[DFT (r2SCAN)] Y4ZrN5 in I4/m: room-temperature resistivity = 23.0 μΩ cm